Calculated properties

Crystal  Symmetry  System  Theory  Dimensionless figure of merit at 600 K, optimised over electron concentration, with the phonon thermal conductivity scaled from 300 K
ZnIn3AsSe4  P1  -  derived from AMSET without the carriers' screening of phonons (r2SCAN's bands fitted to HSE06's, with spin-orbit coupling), and from the phonons' Boltzmann equation (r2SCAN+rVV10)  0.114
trigonal hafnium(IV) selenide  No. 164  -  derived from AMSET without the carriers' screening of phonons (r2SCAN's bands fitted to HSE06's, with spin-orbit coupling), and from the phonons' Boltzmann equation (r2SCAN+rVV10)  0.29
orthorhombic BiInSe  No. 62  temperature: 300  derived from AMSET without the carriers' screening of phonons (r2SCAN's bands fitted to HSE06's, with spin-orbit coupling), and from the phonons' Boltzmann equation (r2SCAN+rVV10)  0.43
Be2GeSiP4  I-4  -  derived from AMSET without the carriers' screening of phonons (r2SCAN's bands fitted to HSE06's, with spin-orbit coupling), and from the phonons' Boltzmann equation (r2SCAN)  0.0361